1. CsAgCl2 in P4/nmm: r2SCAN+rVV10 E_form -1.51 eV per atom
2. half-Heusler GeHfPt: DFT (PBEsol) hole effective mass (harmonic mean over directions) 0.317 m0, Hill shear modulus 65.72 GPa, aggregate Young's modulus Y (VRH) 174.0 GPa, c11 227.2 GPa, c12 132.9 GPa
3. Zn2HfTiN4 in Pc: hybrid DFT (HSE06) magnetic moment 0.00 Bohr magnetons per atom
4. Al5As6Ga in P3m1, In at the Al position (site 4 of 5), site fraction 1/15: r2SCAN+D3(BJ) theoretical largest spacing between adjacent energy levels near the Fermi level 1.492 eV, theoretical E_LUMO − E_HOMO 1.492 eV
5. β-thallium triborate: r2SCAN+rVV10 bulk elastic modulus 34 GPa
6. zinc orthosilicate in Fd-3m: DFT (PBEsol) crystal density 5.446 g/cc, avg. NN distance rNN 1.792 Å, unit-cell parameter a 8.161 Å, average distance from the Zn site to its 6 nearest neighbors 2.098 Å; vs measured: Zn2SiO4 (willemite, R-3): density = 4 g/cm³ (specific gravity)
7. fergusonite yttrium orthoniobate in C2/c: r2SCAN, of the electrons alone, at long wavelengths refractive index (RI) 2.113, birefringence δ 0.112
8. LiPt2Zn in Fm-3m: phonons alone in PBEsol, at 300 K, with spin-orbit coupling electron-phonon resistivity at room temperature (SOC included) 4.72 μΩ cm, electron mean free path λ at room temperature (with SOC) 27.8 nm